{"compound": "Al2CrV2O11", "space_group": "P1", "method": "r²SCAN", "volume of the unit cell (Z = 1) [Å³]": 224.3}
{"compound": "SrCa5Mg4", "space_group": "P4/mmm", "method": "PBEsol", "volume of the unit cell [Å³]": 334.6, "number of atoms in the cell": 10, "volume per atom [Å³]": 33.46}
{"compound": "TiPN3", "space_group": "C2/c", "method": "r²SCAN", "volume of the unit cell (Z = 8) [Å³]": 418.8}
{"compound": "Pt10In5Ga", "space_group": "P2/m", "method": "GAM", "volume of the unit cell [Å³]": 275.2, "number of atoms in the cell": 16}
{"compound": "Cs2MgH4", "space_group": "I4/mmm", "method": "r²SCAN", "volume of the unit cell [Å³]": 273.7, "number of formula units Z": 2}
{"compound": "Zn(OH)2 (zinc dihydroxide)", "space_group": "P2_12_12_1", "method": "r2SCAN+rVV10", "volume of the unit cell [Å³]": 203.6, "number of atoms in the cell": 20, "volume per atom [Å³]": 10.18}
{"compound": "C14 NbFe2", "method": "MEAM (force field)", "volume of the unit cell [Å³]": 163.8, "number of formula units Z": 4, "volume per atom [Å³]": 13.65}
{"compound": "In2Al2GaN4As", "space_group": "Imm2", "method": "SevenNet-l3i5 (machine-learned potential)", "volume of the unit cell [Å³]": 293.2, "number of atoms in the cell": 20, "volume per atom [Å³]": 14.66}
{"compound": "CaMn2O4", "space_group": "P21/m", "method": "r2SCAN+U+rVV10", "volume of the unit cell (Z = 2) [Å³]": 150.1}
{"compound": "SrPtZn", "space_group": "P-62m", "method": "PBEsol", "volume of the unit cell [Å³]": 190.5, "number of atoms in the cell": 9}
{"compound": "Sr2Rh", "space_group": "Fm-3m", "method": "LDA", "volume of the unit cell [Å³]": 341.8, "number of atoms in the cell": 12, "volume per atom [Å³]": 28.48}
{"compound": "MnUI6", "space_group": "P-31m", "method": "r2SCAN+U+rVV10", "volume of the unit cell [Å³]": 327.4, "number of atoms in the cell": 8}
{"compound": "Ag2ZnSnSTe3", "space_group": "Cm", "method": "PBEsol+D3(BJ)", "volume of the unit cell [Å³]": 440.7, "number of formula units Z": 2, "volume per atom [Å³]": 27.54}
{"compound": "Cd3BN3", "space_group": "P4/mmm", "method": "PBEsol", "volume of the unit cell (7 atoms) [Å³]": 92.21}
{"compound": "MnAu5Ag2", "space_group": "I4/mmm", "method": "r2SCAN+rVV10", "volume of the unit cell (16 atoms) [Å³]": 269.9, "volume per atom [Å³]": 16.87}
{"compound": "Mn2ZnCoGe2", "space_group": "P-6m2", "method": "PBEsol", "volume of the unit cell (6 atoms) [Å³]": 75.44}
{"compound": "Li2TaNbO6", "space_group": "R3", "method": "vdW-DF2", "volume of the unit cell (hexagonal axes) [Å³]": 340.4, "number of formula units Z": 3, "volume per atom [Å³]": 11.35}
{"compound": "Ba2Pt2Ga3Sn", "space_group": "Cm", "method": "r²SCAN", "volume of the unit cell [Å³]": 395.7, "number of formula units Z": 2}
{"compound": "NbMo2N3", "space_group": "P6_3/mmc", "method": "PET-MAD-S 1.6 (machine-learned potential)", "volume of the unit cell [Å³]": 123.4, "number of atoms in the cell": 12, "volume per atom [Å³]": 10.28}
{"compound": "Ba2Ti2O5S", "space_group": "Pmm2", "method": "PBE", "volume of the unit cell (Z = 1) [Å³]": 156.5}
{"compound": "Bi2Br3Cl3", "space_group": "P312", "method": "r2SCAN+rVV10", "volume of the unit cell [Å³]": 528.8, "number of formula units Z": 2, "volume per atom [Å³]": 33.05}
{"compound": "CdMg4ZnO6", "space_group": "Cm", "method": "MACE-MPA-0+D3(BJ) (machine-learned potential)", "volume of the unit cell (Z = 2) [Å³]": 301.8}
{"compound": "Ca2OSe", "space_group": "P4/nmm", "method": "PBEsol", "volume of the unit cell [Å³]": 161.9, "number of atoms in the cell": 8}
{"compound": "Na5InS4", "space_group": "P2_1/m", "method": "r2SCAN+D3(BJ)", "volume of the unit cell [Å³]": 448.8, "number of formula units Z": 2}
{"compound": "Li2MgSnS4", "space_group": "I-4", "method": "r²SCAN", "volume of the unit cell (16 atoms) [Å³]": 356.5}
{"compound": "MgZrSb", "space_group": "P4/nmm", "method": "r²SCAN", "volume of the unit cell (Z = 2) [Å³]": 139.6}
{"compound": "Fe2Sb3", "space_group": "R-3c", "method": "PBEsol", "volume of the unit cell (hexagonal axes) [Å³]": 562.0, "number of formula units Z": 6}
{"compound": "HgHf2GeTe2", "space_group": "P6_3/mmc", "method": "r2SCAN+rVV10", "volume of the unit cell (Z = 2) [Å³]": 317.0}
{"compound": "tetragonal palladous oxide", "space_group": "P4_2/mmc", "method": "HSE06", "volume of the unit cell [Å³]": 49.54, "number of formula units Z": 2}
{"compound": "BaGe7P12", "space_group": "R-3", "method": "r²SCAN", "volume of the unit cell (hexagonal axes, Z = 3) [Å³]": 1308}
{"compound": "CoPt2AgAl4", "space_group": "Pmmm", "method": "r²SCAN", "volume of the unit cell [Å³]": 112.7, "number of atoms in the cell": 8}
{"compound": "CoNbGe2", "space_group": "P4/nmm", "method": "PBEsol", "volume of the unit cell (Z = 2) [Å³]": 115.4, "volume per atom [Å³]": 14.43}